First-principles data

a hexagonal TmCo4B(10-11) slab (P6/mmm) (terminated by a half layer of Tm, with Co beneath) was studied in r²SCAN, where its WF equals 3.91 eV.